Experimental results

[measured] CdCO3 (calcite type, R-3c, hexagonal axes, 30 atoms per cell): unit cell volume = 341.8 Å³